We ran r²SCAN+U+rVV10 on cubic Fr2NaCrCl6 [Fm-3m] and found that its energy above the ground-state hull is 0.0 meV per atom, its mass per unit volume is 4.45 g cm⁻³ and its formation energy E_f calculated with spin–orbit coupling (SOC) is -1.954 eV per atom. When trigonal Cs2PoO3 [P321] is calculated with r²SCAN+rVV10, the energy above the ground-state hull is 0.0 meV per atom, the E_coh is 3.56 eV per atom, the mass per unit volume is 5.58 g cm⁻³ and the formation energy E_f calculated with spin–orbit coupling (SOC) is -1.390 eV per atom. When tetragonal Rb2SeBr2Cl4 [I4/mmm] is calculated with r²SCAN+rVV10, the energy above the ground-state hull is 4 meV per atom, the E_coh is 2.68 eV per atom and the mass per unit volume is 3.54 g cm⁻³. We ran DFT (r2SCAN) on monoclinic Sr2TiO4 (strontium orthotitanate) [P21/c] and found that its energy above the ground-state hull is 34 meV per atom, its E_coh is 6.12 eV per atom and its mass per unit volume is 4.40 g cm⁻³. Experiment gives Sr2TiO4 (I4/mmm) a density of 4.7 g/cm³. When Hg(PF6)Br [P1] is calculated with r²SCAN+rVV10, the energy above the ground-state hull is 0.0 meV per atom, the E_coh is 3.50 eV per atom, the mass per unit volume is 5.12 g cm⁻³ and the formation energy E_f calculated with spin–orbit coupling (SOC) is -2.266 eV per atom. We ran r²SCAN+rVV10 on triclinic C9H6FNO3S [P-1] and found that its energy above the ground-state hull is 385 meV per atom, its E_coh is 5.04 eV per atom and its mass per unit volume is 1.75 g cm⁻³. We ran DFT (r2SCAN) on monoclinic Y3Si3O10F [P21/c] and found that its energy above the ground-state hull is 0.0 meV per atom, its E_coh is 6.83 eV per atom and its mass per unit volume is 4.18 g cm⁻³. We ran r²SCAN+rVV10 on rhombohedral CsTl2BiI6 [R3] and found that its energy above the ground-state hull is 74 meV per atom, its E_coh is 2.48 eV per atom, its mass per unit volume is 5.14 g cm⁻³ and its formation energy E_f calculated with spin–orbit coupling (SOC) is -0.737 eV per atom.